formula  space group  method  remark  result
Mg3ZnO4  Pm-3m  PBEsol  -  volume of the conventional unit cell 75.58 Å³; number of formula units Z 1; volume per atom 9.448 Å³
tetragonal SrPd2Pb2 intermetallic  P4/nmm, no. 129  r2SCAN  -  unit cell volume 251.6 Å³; number of formula units Z 2
orthorhombic La3Co2TlSn6 intermetallic  Cmmm, no. 65  r2SCAN  -  cell volume 597.8 Å³; number of atoms in the cell 24
orthorhombic bismuth scandium molybdenum oxide BiSc15Mo8O48  Fmm2, no. 42  HSEsol  -  unit cell volume (Z = 4) 3318 Å³; volume per atom 11.52 Å³
orthorhombic BaPd2Pt2Ag intermetallic  Imm2, no. 44  HSEsol  -  unit cell volume (Z = 2) 224.9 Å³; volume per atom 18.74 Å³
hexagonal Au5Zn4 intermetallic  P63/mcm, no. 193  r2SCAN  -  cell volume 288.7 Å³; number of formula units Z 2
monoclinic titanium ruthenium platinum silicide Ti4RuPtSi4  C2/m, no. 12  vdW-DF-cx  -  unit-cell volume 296.8 Å³; number of atoms in the cell 20; volume per atom 14.84 Å³
cubic cesium thallium ruthenium fluoride CsTlRuF6  F-43m, no. 216  PBEsol  -  unit cell volume 669.5 Å³; number of atoms in the cell 36; volume per atom 18.60 Å³
cubic PbTiO3  -  revPBE  -  volume of the unit cell (Z = 1) 63.97 Å³; volume per atom 12.79 Å³
trigonal tantalum tin nitride Ta9Sn3N4  P-31m, no. 162  PBEsol  -  unit cell volume (32 atoms) 498.9 Å³
rhombohedral Zr2CrFe3 intermetallic  R-3m, no. 166  PBEsol  not the ground state  cell volume V (hexagonal axes) 245.8 Å³; number of atoms in the cell 18; volume per atom 13.66 Å³
monoclinic lanthanum yttrium scandium oxide LaY2Sc3O9  Cm, no. 8  r2SCAN  -  unit-cell volume (30 atoms) 388.4 Å³; volume per atom 12.95 Å³
trigonal MnIr2Al3 intermetallic  P-3m1, no. 164  r2SCAN  -  unit cell volume (6 atoms) 82.56 Å³
tetragonal iron bromide FeBr4  I-42m, no. 121  LDA  -  unit cell volume (10 atoms) 265.5 Å³
cubic H1 Li3 Te1  Pm-3m, no. 221  r2SCAN  -  unit cell volume (Z = 1) 73.90 Å³
CuAlTeSe  Cc  r2SCAN  -  unit-cell volume (Z = 4) 390.1 Å³
L12-ordered AgAu3  -  WC  -  unit-cell volume (Z = 1) 67.99 Å³; volume per atom 17.00 Å³
tetragonal RuMg intermetallic  P4/mmm, no. 123  PET-OMAD-S (machine-learned potential)  -  unit cell volume 29.99 Å³; number of atoms in the cell 2; volume per atom 14.99 Å³
orthorhombic SiP  Cmc21, no. 36  BEEF-vdW  -  volume of the unit cell 1074 Å³; number of formula units Z 24; volume per atom 22.38 Å³
rhombohedral magnesium palladium bromide MgPdBr6  R3, no. 146  vdW-DF-cx  -  unit cell volume (hexagonal axes, 24 atoms) 657.1 Å³
cubic Ti6PdPt intermetallic  Pm-3, no. 200  HSE06  -  cell volume 126.8 Å³; number of formula units Z 1
orthorhombic W4Ni intermetallic  Fmmm, no. 69  PET-OMat-S (machine-learned potential)  -  unit-cell volume (20 atoms) 302.7 Å³; volume per atom 15.13 Å³
hexagonal tin carbide SnC  P63mc, no. 186  CHGNet 0.3.0 (machine-learned potential)  -  unit cell volume 131.7 Å³; number of atoms in the cell 8
trigonal BaSrZn2Sn2 intermetallic  P-3m1, no. 164  r2SCAN  -  cell volume 179.4 Å³; number of formula units Z 1